Calculations on GaCl3 [C2/m] with r2SCAN+rVV10 yield a nearest-neighbour Ga–Cl distance of 2.11 Å.

With DFT (r2SCAN), we obtain for hexagonal Mn$_{4}$GaC$_{2}$As [P-6m2] a rigidity modulus of 93.5 GPa, a Young's modulus (Y) of 234 GPa, a Poisson's ratio of 0.25, a D$_{calc}$ of 7.08 g cm⁻³, a hydrostatic bulk modulus of 156 GPa and a universal elastic anisotropy index of 0.00.

With r2SCAN+SOC, we obtain for substitutional cadmium on the antimony site in orthorhombic Sb$_{2}$Te$_{3}$ [Fdd2] (1/12 substitution) (remark: doubtful: it includes the strain energy of another functional's geometry) a ΔE$_{sub}$ of -0.6 eV.

Calculations on orthorhombic V$_{2}$FeRh$_{3}$ [Cmmm] with DFT (r2SCAN) yield a Fermi-level density of states of 0.60 per eV per atom.

Calculations on a-Si$_{0.65}$La$_{0.35}$O$_{0.856}$N$_{0.646}$ with r2SCAN+rVV10 (remark: a learned potential made the glass; this method failed its lab check; its conductivities tend to be low) yield a k$_{AF}$ (T = 100 K) of 0.339 W/m-K, a k$_{AF}$ (T = 150 K) of 0.475 W/m-K, a k$_{AF}$ (T = 200 K) of 0.575 W/m-K, a k$_{AF}$ (T = 250 K) of 0.649 W/m-K, a k$_{AF}$ (T = 400 K) of 0.780 W/m-K and a k$_{AF}$ (T = 500 K) of 0.825 W/m-K.

With DFT (r2SCAN), we obtain for trigonal Y$_{2}$Pd$_{12}$Ge$_{7}$ [P-3] a rigidity modulus of 49 GPa and a Young's modulus (Y) of 132 GPa.

Calculations on 2H-SnS$_{2}$ [P-3m1] (-1.6% equibiaxial strain in (10-10)) with DFT (LDA) yield a volume of 21 Å^3/atom.

With DFT (r2SCAN), we obtain for Ca3Pd2Pt7 [R-3m] an unscreened free-carrier plasma energy ħω_p of 3.77 eV, a smallest principal value of unscreened ħω_p of 1.95 eV, a −ε$_{1}$/ε$_{2}$ at 633 nm of 0.46, an opaque-surface solar absorptance α$_{sol}$ of 34 %, a VLT (10 nm film) of 22 % and an energy width ΔE of the hyperbolic window of 0.00 eV.